Simulation summary

AgCu2SbO4 in P2/c was studied in r2SCAN+rVV10, where its magnetic moment equals 0.00 μB per formula unit.
TiV2C in I4/mmm was studied in DFT-PBE, where its magnetic moment equals 0.00 μB per formula unit.
BaZr4Tc3Sb in I4/mmm was studied in DFT-r2SCAN, where its net moment per formula unit equals 0.00 μB.
SrIr3Ga2 in P6/mmm was studied in DFT-r2SCAN, where its total spin moment equals 0.00 μB/formula unit.
CaFeOTe in Cmcm was studied in DFT-HSE06, where its magnetic moment equals 0.00 μB per formula unit.
Li6CoF8 in Fm-3m was studied in r2SCAN+U, where its magnetic moment equals 0.00 μB/formula unit.
Within DFT-r2SCAN, Ba2Sr4Cr2Ge3WO18 in P-3m1 is found to have a total magnetic moment of 0.00 μB/formula unit.
Within r2SCAN+rVV10, Tl4PbTeBr8 in I-4 is found to have a total magnetic moment of 0.00 μB/formula unit.
Within r2SCANh, SrCaZnN2 in I4mm is found to have a magnetic moment per formula unit of 0.00 μB.
CrNbTe4 in P2/m was studied in rev-vdW-DF2 (remark: other calculations of this phase find no net moment), where its total magnetic moment equals 2.33 μB per formula unit.
ZnS in P6_422 was studied in DFT-r2SCAN, where its net magnetic moment equals 0.00 μB per formula unit.
IrZnIn in Pnma was studied in DFT-r2SCAN, where its total moment μ_tot equals 0.00 μB per formula unit.
Within DFT-r2SCAN, Ni5RhGa2 in Pbam is found to have a net magnetic moment of 2.43 μB per formula unit.
C6H6O8N4F4 in P2_1/c was studied in r2SCAN+rVV10, where its total magnetic moment equals 0.00 μB/formula unit.
Within DFT-r2SCAN, Li13Pd3 in P4/mmm is found to have a net moment per formula unit of 0.00 μB.
Within DFT-r2SCAN, farringtonite Mg3(PO4)2 is found to have a net moment per formula unit of 0.00 μB.
Mn2PAs in Pmn21 was studied in DFT-HSE06 (remark: another spin order may be lower), where its total moment μ_tot equals 5.24 μB per formula unit.
Within r2SCAN+U, SrV(PO4)2 in P-1 is found to have a total moment μ_tot of 1.00 μB per formula unit.
Within DFT-PBE, NiSc4BN4 in P4/nmm is found to have a magnetic moment of 0.00 μB per formula unit.
Within DFT-r2SCAN, Be4PO2N3 in Cmc21 is found to have a magnetic moment of 0.00 μB per formula unit.
Within DFT-r2SCAN, Ca2Ir2O7 in Fd-3m is found to have a total magnetic moment of 0.91 μB per formula unit.
Within revPBE, Ba3Cr2O8 in R-3m is found to have a magnetic moment of 2.00 μB per formula unit.
Within DFT-r2SCAN, ReBe4Si in F-43m is found to have a total magnetic moment per formula unit of 0.00 μB.
Within DFT-r2SCAN, HfTiMn in Imma is found to have a magnetic moment of 1.0 μB per formula unit.